First-principles data

With r2SCAN, we obtain for As$_2$In$_6$NP$_3$ (#6) a volume of 24.6 Å³/atom.
Calculations on a (100) slab of Y-Zn-Ga compound YZnGa$_3$ (#107) (thickness t = 10.4 Å) with r2SCAN yield a work function Φ of 4.13 eV.
Calculations on Ag$_5$AuF$_8$ (silver gold fluoride) (#82) with r2SCAN yield a nearest-neighbour Au–F distance of 1.96 Å and a nearest-neighbour Ag–F distance of 2.31 Å.
With HSE06, we obtain for NaLiGaBr3 (P21/m) a computed E$_g$ (direct) of 4.03 eV and a computed E$_{gap}$ with SO coupling of 3.96 eV.
With r2SCAN, we obtain for Y2CoIr3 (R-3m) an electric field gradient V$_{zz}$ at Y of 0.19 ×10²¹ V/m², an electric field gradient V$_{zz}$ at Co of -5.19 ×10²¹ V/m², a magnitude of e²qQ/h at the Co site of 52.7 MHz and a highest ν$_{NQR}$(Co) of 11.2 MHz.
Calculations on MnFeCoSi (manganese iron cobalt silicide) (#216) with r2SCAN yield a maximum phonon wavenumber of 371 1/cm, a phonon band centre of 262 1/cm, a T$_D$ derived from the average phonon frequency of 503 K, a largest phonon DOS gap of 10 1/cm, a zero-point energy correction of 48.8 meV/atom and a constant-volume specific heat capacity at 298 K of 0.439 kJ/(kg K).
With a dielectric-dependent hybrid with spin–orbit coupling, we obtain for a BaZrO$_3$/SrTi$_{0.5}$Zr$_{0.5}$O$_3$ heterostructure, coherently strained to (001)-oriented PbHfO$_3$ (remark: this method failed a lab check: barrier for electrons) a conduction band offset E$_c$(SrTi0.5Zr0.5O3) − E$_c$(BaZrO3) of -0.629 eV.
With r2SCAN, we obtain for the Ti-Pd-Au compound TiPdAu$_4$ (#12) (remark: metallic, and in good metals electrons carry most of the heat) a Pugh's ductility index (B/G) of 3.61, a longitudinal sound velocity of 3.85 km/s, a transverse sound velocity of 1.73 km/s, an average sound velocity of 1.95 km/s, a T$_D$ of 228 K and a minimum lattice thermal conductivity κ$_{min}$ of 0.63 W/(m·K).